Simulation summary

YMg3N3 (space group P6_3/mmc) by DFT-r2SCAN => cell volume 186.8 Å³, number of atoms in the cell 14
Sr2Sn2ZnCdSb4 (space group Cm) by PET-OMat-S (machine-learned potential) => unit cell volume 615.5 Å³, number of formula units Z 2
Al3InS6 (space group R3) by MS1 => unit cell volume (hexagonal axes) 553.8 Å³, number of atoms in the cell 30
Ba8Sn4S15 (space group Pca2_1) by r2SCAN+rVV10 => conventional cell volume 6210 Å³, number of atoms in the cell 216
PbFCl-type BaFI by CHGNet 0.3.0 (machine-learned potential) => volume of the unit cell 184.2 Å³, number of formula units Z 2, volume per atom 30.71 Å³
Zr2TiGeO8 (space group Cm) by DFT-PBEsol => volume of the unit cell 313.9 Å³, number of atoms in the cell 24, volume per atom 13.08 Å³
Sc2PdZn6 (space group C2/m) by SevenNet-0 (machine-learned potential) (remark: doubtful: it relaxed to a cell whose proportions differ from the given one's by over 8%) => cell volume (18 atoms) 305.6 Å³, volume per atom 16.98 Å³
FeCo2Ni3 (space group P4mm) by DFT-PBEsol => volume of the unit cell (6 atoms) 63.12 Å³, volume per atom 10.52 Å³